Computed values

DFT (PBEsol) gives YLuZr (P3m1) a cell volume V (3 atoms) of 78.99 Å³. DFT (r2SCAN) gives MgGeSe3 (R-3) a cell volume V (hexagonal axes, 30 atoms) of 675.9 Å³ and a volume per atom of 22.53 Å³. DFT-LDA predicts that Na2PbHfSe4 (P2/m) has a cell volume V of 193.6 Å³ and a number of atoms in the cell of 8. r2SCAN+rVV10 gives C17H16N2 (P-1) a cell volume V of 634.2 Å³ and a number of atoms in the cell of 70. vdW-DF-C09 predicts that RhRu2Al3 (P4/mmm) has a cell volume V (Z = 1) of 80.27 Å³ and a volume per atom of 13.38 Å³. DFT (r2SCAN) gives TaW2MoN4 (Amm2) a cell volume V of 165.8 Å³ and a number of formula units Z of 2. SevenNet-0 (machine-learned potential) gives Cu5Sn3 (P-6m2) a cell volume V of 137.0 Å³ and a number of atoms in the cell of 8. r2SCAN+rVV10 gives CsRbAl2Te4 (C2/c) a cell volume V of 2434 Å³ and a number of atoms in the cell of 64.